DFT results

compound	space group	theory	result
magnesium cyanamide (MgCN2)	R-3m, rhombohedral	GGA-PBEsol	volume of the unit cell (hexagonal axes, Z = 3) 129.9 Å³
ThMgAsN	P4/nmm, tetragonal	r2SCAN meta-GGA	volume of the unit cell 161.4 Å³; number of atoms in the cell 8
Sr4ON2	P2/m	r2SCAN meta-GGA	volume of the unit cell 152.3 Å³; number of atoms in the cell 7
MnFe4N5	I-4m2, tetragonal	r2SCAN meta-GGA	volume of the unit cell 217.6 Å³; number of atoms in the cell 20
K3OCl	Pm-3m, cubic	PET-OMAD-S (machine-learned potential)	volume of the unit cell (5 atoms) 134.3 Å³
Cs2K2CdP2	R-3m, rhombohedral	SevenNet-l3i5 (machine-learned potential)	volume of the unit cell (hexagonal axes, Z = 3) 886.2 Å³
Pt2Pd5	C2/m	r2SCAN meta-GGA	volume of the unit cell (14 atoms) 209.9 Å³; volume per atom 14.99 Å³
B2 YAu	Pm-3m	r2SCAN meta-GGA	volume of the unit cell (2 atoms) 46.05 Å³; volume per atom 23.02 Å³
La2SiO4(CN2)	P2_1/c, monoclinic	r2SCAN meta-GGA	volume of the unit cell 538.0 Å³; number of atoms in the cell 40
LiSrAs	P6_3/mmc, hexagonal	revTPSS	volume of the unit cell 142.5 Å³; number of formula units Z 2
Ti4InC2Sb	P-6m2, hexagonal	GGA-PBE	volume of the unit cell (8 atoms) 121.2 Å³
SrHfNiAs2	I-4m2, tetragonal	vdW-DF-cx	volume of the unit cell (10 atoms) 210.8 Å³
LiVN2	I-42d, tetragonal	HSE06 hybrid DFT	volume of the unit cell (Z = 4) 177.9 Å³
Pb2CGe	P3m1, trigonal	r2SCAN meta-GGA	volume of the unit cell (Z = 1) 100.1 Å³
YCuS2	P3m1	r2SCAN meta-GGA	volume of the unit cell 81.00 Å³; number of formula units Z 1; volume per atom 20.25 Å³
Sc2InO	R-3m, rhombohedral	TM	volume of the unit cell (hexagonal axes) 200.5 Å³; number of formula units Z 3; volume per atom 16.70 Å³
Ru2Sn3	I-42m, tetragonal	r2SCAN meta-GGA	volume of the unit cell (Z = 4) 466.2 Å³
LaGa6Al	P4/mmm, tetragonal	optB88-vdW	volume of the unit cell 168.0 Å³; number of atoms in the cell 8
Ti4Co7Si6	Im-3m, cubic	r2SCAN meta-GGA	volume of the unit cell 410.4 Å³; number of atoms in the cell 34
PtPdNi4	F-43m, cubic	AM05	volume of the unit cell 284.1 Å³; number of formula units Z 4; volume per atom 11.84 Å³
InAl4AsSb4	R3m, rhombohedral	MACE-MPA-0 (machine-learned potential)	volume of the unit cell (hexagonal axes, 30 atoms) 888.9 Å³
SbBN2	R3	PBE+D3(BJ)	volume of the unit cell (hexagonal axes, 36 atoms) 554.3 Å³; volume per atom 15.40 Å³
Nb3VO6(SO4)4	P-1, triclinic	r²SCAN+rVV10	volume of the unit cell (60 atoms) 885.0 Å³
Re7Tc2	R-3m, rhombohedral	r2SCAN meta-GGA	volume of the unit cell (hexagonal axes, 27 atoms) 394.5 Å³
lithium metagermanate (Li2GeO3)	Cmc2_1, orthorhombic	rigid-ion Morse (force field)	volume of the unit cell 264.1 Å³; number of formula units Z 4
Ni5AlSi	P4/mmm, tetragonal	r2SCAN meta-GGA	volume of the unit cell (7 atoms) 80.22 Å³; volume per atom 11.46 Å³
Ru7Pt	P-6m2	PET-OMAD-S (machine-learned potential)	volume of the unit cell (Z = 1) 108.1 Å³
fluorite-type silica	-	BKS (force field)	volume of the unit cell (Z = 4) 82.17 Å³
Y3MgPd2	P4/mmm, tetragonal	r2SCAN meta-GGA	volume of the unit cell 141.5 Å³; number of formula units Z 1
Pb3Ru3O10	P23, cubic	r2SCAN meta-GGA	volume of the unit cell 844.2 Å³; number of formula units Z 4; volume per atom 13.19 Å³
AlVS4	Cmmm	SevenNet-0 (machine-learned potential)	volume of the unit cell 225.9 Å³; number of formula units Z 2; volume per atom 18.82 Å³
Rb2BaSnTe4	P2_12_12, orthorhombic	r²SCAN+rVV10	volume of the unit cell (Z = 2) 642.7 Å³